Simulation summary

At the DFT-r2SCAN level, Cs4Se2TeS3 (Cc) (P1 order with 62% unlike pairs) (remark: doubtful: a label or description may not fit the structure that was computed) shows an enthalpy of formation of -0.97 eV/atom.

At the DFT-r2SCAN level, Mg2GeS4 (I-42m) (for T = 300 K) shows an ω at 50% κph accumulation (100 nm grains) of 65 1/cm and an ω at 90% κph accumulation (100 nm grains) of 206 1/cm.

According to HSE06 + spin-orbit coupling, Ag2MgGeTe4 (I-42m) has an intrinsic Seebeck coefficient along the a axis at 300 K of -536 μV K⁻¹, an intrinsic Seebeck coefficient along the a axis at 600 K of -258 μV K⁻¹, an intrinsic Seebeck coefficient along the a axis at 900 K of -137 μV K⁻¹, an intrinsic c-axis thermopower at 300 K of -654 μV K⁻¹, an intrinsic c-axis thermopower at 600 K of -192 μV K⁻¹ and an intrinsic c-axis thermopower at 900 K of -2 μV K⁻¹.

At the DFT-r2SCAN level, NiBe2Al4 (Cmcm) shows a mass density of 3.48 g/cc, a decomposition energy (negative if stable) of 107 meV atom⁻¹, a cohesive energy of 3.95 eV/atom and a density of states at the Fermi level of 0.25 per eV per atom.